We ran r2SCAN+rVV10 on Br2CsInS (Pnma) and found that its volume of the conventional unit cell is 669.2 Å³ and its number of formula units Z is 4. When Al3OsU2 (P63/mmc) is calculated with r2SCAN (remark: doubtful), the cell volume (12 atoms) is 225.0 Å³. We ran r2SCAN on Na2W2O7 (Cmc21) and found that its unit cell volume is 552.6 Å³, its number of formula units Z is 4 and its volume per atom is 12.56 Å³. We ran PBE on anosovite-type N5Ta3 and found that its cell volume V is 416.0 Å³ and its number of formula units Z is 4.